First-principles data

C (#69), substitutional B, sublattice concentration 1/64
functional: rVV10
remark: doubtful
substitutional energy: 0.79 eV

LaRuSi (P4/nmm), Fe substituting for Ru, 1 in 8
functional: PET-OMat-S (machine-learned potential)
substitutional energy: 0.73 eV

B2 MgY, Ag atom occupying an Y lattice site, sublattice concentration 1/16
functional: SevenNet-l3i5 (machine-learned potential)
substitutional energy: 0.21 eV

4H-SiC (P63mc), Ga substituting for Si (site 1 of 2), 1 in 16
functional: revPBE+D3(BJ)
remark: doubtful: it includes the strain energy of another functional's geometry
substitutional energy: 2.73 eV